1. Ba$_6$SrCa$_2$ [Fmmm]: r2SCAN net magnetization 0.1 μ_B/atom
2. Fe$_2$Pt$_2$Cu$_3$ [C2/m]: r2SCAN net magnetization 1.0 μ_B/atom